When SrNiGe₃ (I4mm) is calculated with r2SCAN meta-GGA, the conventional cell volume (10 atoms) is 189.9 Å³ and the volume per atom is 18.99 Å³. When β-GaSe is calculated with DFT-LDA, the volume of the conventional unit cell (8 atoms) is 189.0 Å³. We ran PET-MAD-S 1.6+D3(BJ) (machine-learned potential) on cinnabar-type HgO and found that its unit cell volume (Z = 3) is 96.56 Å³ and its volume per atom is 16.09 Å³. When Rb₄K₃F₈ (C2/m) is calculated with r2SCAN meta-GGA, the unit cell volume is 676.2 Å³ and the number of formula units Z is 2. When TaNb₃PN₃ (Cm) is calculated with HSE06 hybrid DFT, the unit-cell volume is 190.6 Å³ and the number of atoms in the cell is 16. We ran DFT-LDA on 3C-Ag and found that its unit cell volume is 65.17 Å³ and its number of atoms in the cell is 4. When Mg₄Au₂Sn (R3̄m) is calculated with PET-MAD-S 1.6 (machine-learned potential), the conventional cell volume (hexagonal axes, Z = 3) is 434.9 Å³ and the volume per atom is 20.71 Å³. When Y₃In₂N₅ (Immm) is calculated with DFT (PBEsol), the volume of the unit cell is 273.8 Å³ and the number of atoms in the cell is 20. When Tl₄SnS₄ (P2₁/c) is calculated with r²SCAN+rVV10, the volume of the conventional unit cell is 1016 Å³, the number of atoms in the cell is 36 and the volume per atom is 28.22 Å³. When TiGa₃N₄ (Pm3̄m) is calculated with DFT (PBEsol), the cell volume (8 atoms) is 76.94 Å³. We ran r2SCAN meta-GGA on ilmenite-type LiNbO₃ and found that its volume of the unit cell (hexagonal axes) is 334.2 Å³, its number of atoms in the cell is 30 and its volume per atom is 11.14 Å³. When Al₅P₃As₂ (Imm2) is calculated with HSE06 hybrid DFT, the unit cell volume is 427.6 Å³, the number of formula units Z is 2 and the volume per atom is 21.38 Å³. We ran DFT-LDA on PbSi₃C₃Sn (Pm) and found that its cell volume (8 atoms) is 120.3 Å³. We ran DFT (PBEsol) on V2Mn3CoGa2 (R3m) and found that its conventional cell volume (hexagonal axes) is 278.0 Å³ and its number of formula units Z is 3. When Zn₃HgS₄ (Cmmm) is calculated with HSE06 hybrid DFT, the cell volume V is 284.9 Å³ and the number of formula units Z is 2. We ran OFR2 on Sc4GeAsTe2 (P2/m) and found that its unit cell volume (Z = 1) is 180.4 Å³. When CaAg₂PuCl₈ (P2/m) is calculated with r²SCAN+rVV10, the unit-cell volume is 315.2 Å³, the number of atoms in the cell is 12 and the volume per atom is 26.27 Å³. When Hf₂Ta₂C₃ (C2/m) is calculated with r2SCAN meta-GGA, the conventional cell volume (14 atoms) is 185.9 Å³. When ZrTe2 (P-3m1) is calculated with PBE+D3(BJ), the unit cell volume is 85.08 Å³ and the number of formula units Z is 1. When Cs₄CuNiS₄ (I222) is calculated with r2SCAN meta-GGA, the cell volume V (20 atoms) is 626.8 Å³ and the volume per atom is 31.34 Å³. We ran RPBE on TiGe (F4̄3m) and found that its unit cell volume is 205.6 Å³, its number of formula units Z is 4 and its volume per atom is 25.70 Å³. We ran DFT (PBEsol) on In₄NSb₃ (P4̄m2) and found that its cell volume V (Z = 1) is 229.3 Å³ and its volume per atom is 28.67 Å³. We ran r2SCAN meta-GGA on LaMg2Ga2 (P4/mmm) and found that its volume of the conventional unit cell is 115.3 Å³, its number of formula units Z is 1 and its volume per atom is 23.07 Å³. We ran MACE-MPA-0 (machine-learned potential) on YRhAuCu (Pmmm) and found that its unit cell volume (Z = 1) is 69.50 Å³. When InGaS₂ (C2/c) is calculated with r2SCAN meta-GGA, the volume of the unit cell is 397.7 Å³ and the number of formula units Z is 4. When Au2O3 (Fdd2) is calculated with SevenNet-0 (machine-learned potential), the conventional cell volume is 568.1 Å³, the number of atoms in the cell is 40 and the volume per atom is 14.20 Å³. We ran r2SCAN meta-GGA on rock-salt ZrN (Fm-3m) and found that its conventional cell volume (Z = 4) is 96.45 Å³. We ran optB88-vdW on TaNiCu₄ (F4̄3m) and found that its unit-cell volume (Z = 4) is 304.4 Å³. We ran r²SCAN+rVV10 on Sr₇Br₂Cl₁₂ (P6̄) and found that its unit-cell volume (Z = 1) is 554.6 Å³. We ran r2SCAN meta-GGA on Ba₂Zn₃In (Cm) and found that its cell volume is 329.9 Å³ and its number of atoms in the cell is 12. We ran DFT-LDA on ScNbN2Br2 (Pmm2) and found that its volume of the unit cell (6 atoms) is 113.3 Å³ and its volume per atom is 18.88 Å³. We ran r2SCAN meta-GGA on YAu2 (I4/mmm) and found that its unit cell volume (6 atoms) is 125.4 Å³.